According to r2SCAN meta-GGA, SnAg3P7 (P21/m, No. 11) has a frequency of the highest polar LO mode of 466 cm^-1.